First-principles data

compound & symmetry & case & measured & method & remark & result \\
\hline
CaC$_{2}$ & I4/mmm & +3% biaxial strain in the (001) plane & - & DFT-PBEsol & - & static dielectric constant 12 \\
PbAt2 & R-3m & - & - & DFT-HSE06 & - & theoretical monolayer band gap 2.66 eV \\
GdBiO$_{2}$Br$_{2}$ & P4mm & - & - & r2SCAN+rVV10 & - & effective mass of electrons in the (001) plane 0.26 m0; electron effective mass along the c axis 0.44 m0 \\
YNiSiN & P4/nmm & - & - & DFT-r2SCAN & - & real dielectric function ε$_{1}$(633 nm) 4.1; imaginary part of the dielectric constant at a wavelength of 633 nm 4.7 \\
Hf$_{4}$ZrMo & C2/m & - & - & DFT-r2SCAN & - & modulus of the molybdenum nuclear quadrupole coupling e²Qq/h 2.75 MHz; highest Mo NQR frequency 0.766 MHz \\
Y$_{7}$Ni$_{2}$Te$_{2}$ & Imm2 & - & - & DFT-r2SCAN & - & m(Ni) 0.03 Bohr magnetons \\
CuNb$_{2}$O$_{6}$ & P$\bar{1}$ & - & CuNb2O6 (phase not stated): band gap = 1.9 eV & DFT-HSE06 & - & theoretical E$_{gap}$ 3.8 eV \\
Sr$_{2}$GaAlS$_{5}$ & Cmc2$_{1}$ & - & - & DFT-r2SCAN & - & bulk modulus 53 GPa \\
alpha-La$_{2}$W$_{2}$O$_{9}$ & - & F$_\text{O}$, site 2i at 0.23 0.82 0.09 & - & r2SCAN with HSE06 band edges & further charges may be stable & ZPL (h⁺ capture at q = 0) 3.57 eV; relaxation energy for hole capture in charge state 0 1.04 eV; average phonon energy ⟨ħω⟩ for hole trapping at a defect of charge 0 71 meV; lower limit on the Huang–Rhys factor for hole capture by a center of charge 0 14.6; classical hole capture barrier (q = 0) 1.55 eV; luminescence band maximum for radiative capture of a hole by the defect with charge 0 2.53 eV \\
ZrTaSe$_{4}$ & P2/m & - & - & r2SCAN+rVV10 & - & position of the reflectivity dip 400 nm; minimum reflectance of the dip 20 % \\
Ba$_{3}$InN & C2/m & - & - & r2SCAN+rVV10 & - & minimum barium–nitrogen bond distance d$_{min}$ 2.65 angstrom; minimum barium–indium bond distance d$_{min}$ 3.82 angstrom \\
amorphous ZrO$_{2}$-SiO$_{2}$-TeO$_{2}$ (21 mol% ZrO$_{2}$ and 10 mol% SiO$_{2}$, balance TeO$_{2}$) & - & - & - & r2SCAN+rVV10 & a learned potential made the glass & Born effective charge averaged over O atoms -2.17 e; Born effective charge averaged over Si atoms 3.82 e; Born effective charge averaged over Te atoms 4.07 e; Born effective charge averaged over Zr atoms 5.45 e \\